First-principles data

NiSbTe (Pmn21); DFT-r2SCAN; modulus of elasticity in shear 41.7 GPa; Young's modulus E 108 GPa; Poisson's ratio 0.29; crystallographic density Dx 7.74 g/cm³; modulus of hydrostatic compression 86.5 GPa; universal anisotropy index A^U 0.22
CaBiRuO6 (P-31c, no. 163), at T = 300 K; DFT-r2SCAN; a-axis phonon thermal conductivity κph 6.4 W/m·K; κL along b 6.4 W/m·K; lattice thermal conductivity along [001] 2.9 W/m·K
Li6Nb2O7 (P-1), (212) surface, ending in Li over LiNbO, from the bulk band edges; DFT-r2SCAN; surface IP 2.65 eV
MgSn2 (R-3m); DFT-r2SCAN; ⟨q_Bader⟩(Mg) 1.51 e; ⟨q_Bader⟩(Sn) -0.76 e